First-principles data

Ta<sub>2</sub>GeC in P6<sub>3</sub>/mmc, hexagonal by r2SCAN => Ta 5d PDOS at E<sub>F</sub> (states/eV/Ta atom) 0.38, Ge 4s PDOS at E<sub>F</sub> (states/eV/Ge atom) 0.023, Ge 4p PDOS at E<sub>F</sub> (states/eV/Ge atom) 0.24, C 2p PDOS at E<sub>F</sub> (states/eV/C atom) 0.083
Cs<sub>2</sub>KSmCl<sub>6</sub> in Fm-3m, cubic, n-type carriers by r2SCAN + SOC => thermoelectric power at 600 K and a carrier density of 1e+18 cm⁻³ -729 μV/K, thermoelectric power at 600 K and a carrier density of 1e+19 cm⁻³ -531 μV/K, thermoelectric power at 600 K and a carrier density of 1e+20 cm⁻³ -335 μV/K, thermoelectric power at 600 K and a carrier density of 1e+21 cm⁻³ -149 μV/K
Pt solute in Cu at 450 K by r2SCAN => intergranular segregation free energy -0.181 eV, minimum segregation energy -0.396 eV, solute misfit volume 4.86 Å^3
KLiNbBr<sub>6</sub> in C2/c, monoclinic by r2SCAN+rVV10 => electron effective mass m<sub>e</sub>* along the b direction 4.2 mₑ, m<sub>e</sub>*[100] 4.8 mₑ, effective electron mass in the c direction 36 mₑ
Ca6Ag5Sn in Immm by r2SCAN => color coordinate L* 79, CIELAB a* (+ red, − green) 2, b* value 10, C*<sub>ab</sub> 10
FrCrTe2 in R3m by r2SCAN+rVV10 => magnetic moment per atom 0.00 μB/atom
TiNbRu<sub>2</sub>(111) slab in Cmmm, orthorhombic by r2SCAN => workfunction 3.85 eV
tetragonal scheelite bismuth vanadium tetraoxide, O interstitial by r2SCAN with HSE06 band edges (remark: further charges may be stable) => (0/+2) level relative to the valence band maximum 0.79 eV, (0/+2) level's depth below the conduction band minimum 2.50 eV, (−2/0) level relative to the valence band maximum 1.58 eV, (−2/0) level's depth below the conduction band minimum 1.70 eV
LiAg<sub>2</sub>GaF<sub>6</sub> in P2<sub>1</sub>/c, monoclinic by r2SCAN shifted to the HSE06 gap => long-wavelength refractive index 1.60, high-frequency relative permittivity 2.56, real part of the complex refractive index at 589 nm 1.61, birefringence in the long-wavelength limit 0.002, birefringence at 589 nm 0.002, Abbe's number 64
Cs3TiBr6 in C2/c by r2SCAN+U+rVV10 shifted to the HSE06 gap => refractive index (589 nm, 35° from c) 1.76, RI at 589 nm (vibration direction 35° from a) 1.77, refractive index along the b axis at 589 nm 1.78
Li2Hf(OH)6 in R-3 by r2SCAN+rVV10 => calculated E<sub>g</sub> (direct) 6.07 eV, calculated energy gap including spin-orbit interaction 6.06 eV
SrMg<sub>3</sub>(CO<sub>3</sub>)<sub>4</sub> in R32, rhombohedral by r2SCAN (remark: signs depend on the cell's orientation) => piezoelectric tensor component e<sub>11</sub> 0.47 C/m2, piezoelectric tensor component e<sub>14</sub> -0.20 C/m2
ZnGeN<sub>2</sub>(100) (Pna2<sub>1</sub>)/GaN(10-10) (P6<sub>3</sub>mc) junction by r2SCAN+rVV10 => work of interfacial separation 3.99 J/m², smallest cross-interface atomic separation 1.89 angstrom, dipole-induced potential shift at the interface 0.166 eV
Ta<sub>4</sub>Nb<sub>4</sub>Tc in I4/mmm, tetragonal by r2SCAN => average QTAIM atomic volume of Ta 17.6 Å^3, average QTAIM atomic volume of Nb 16.9 Å^3, average QTAIM atomic volume of Tc 19.3 Å^3
DyPSe3S in P-1, Se vacancy, site 2i at 0.07 0.04 0.73 by DD-RSH-CAM (remark: further charges may be stable; 4f levels left out) => (+1/+2) level relative to the valence band maximum 0.44 eV, (+1/+2) level's depth below the conduction band minimum 2.11 eV, (0/+1) level relative to the valence band maximum 0.70 eV, (0/+1) level's depth below the conduction band minimum 1.85 eV
Y<sub>4</sub>CoCr<sub>3</sub>O<sub>12</sub> in P-1, triclinic, at 600 K by r2SCAN+U => 50% thermal conductivity accumulation frequency at 100 nm grain size 90 cm-1, 90% thermal conductivity accumulation frequency at 100 nm grain size 287 cm-1
ZnBe<sub>3</sub>O<sub>4</sub> in I-42m, tetragonal, n-type carriers by HSE06 + SOC => thermoelectric power at 600 K and a carrier density of 1e+18 cm⁻³ -480 μV/K, thermoelectric power at 600 K and a carrier density of 1e+19 cm⁻³ -285 μV/K, thermoelectric power at 600 K and a carrier density of 1e+20 cm⁻³ -114 μV/K
C6H16I2N2Pd in C2/c, at 4 GPa by r2SCAN+rVV10 => maximum distance from Pd to its first-shell neighbors 2.101 angstrom, (V − V<sub>0</sub>)/V<sub>0</sub> -15.26 %
CaLaFeMoO<sub>6</sub> in Pc, monoclinic by r2SCAN+U => calculated E<sub>g</sub> (direct) 1.06 eV
TlPuF<sub>4</sub> in P4/mmm, tetragonal by r2SCAN+U => 6s orbital population per Tl atom (occupied states) 1.8, thallium 6s band centre (filled states only, valence band top at zero) -4.21 eV, 6p orbital population per Tl atom (occupied states) 0.4, thallium 6p band centre (filled states only, valence band top at zero) -5.54 eV, 6d orbital population per Pu atom (occupied states) 0.9, plutonium 6d band centre (filled states only, valence band top at zero) -6.00 eV
Ca2Lu2Sn2O in I4/mmm by r2SCAN => color coordinate L* 70, CIELAB a* (+ red, − green) -6, b* value -4, C*<sub>ab</sub> 7
VNi<sub>2</sub>B<sub>4</sub> in Immm, orthorhombic by r2SCAN => color coordinate L* 77, CIELAB a* (+ red, − green) -1, b* value 5, C*<sub>ab</sub> 5
ordered Hf<sub>0.5</sub>Zr<sub>0.5</sub>ZnGa<sub>2</sub> in I4/mmm, tetragonal, -0.5% biaxial strain in the (110) plane by r2SCAN => volume 16.2 Å^3/atom
Au<sub>3</sub>Ag<sub>4</sub> in I4/mmm, tetragonal by LDA => N(E) within ~0.2 eV of E<sub>F</sub> 0.272 states/eV per atom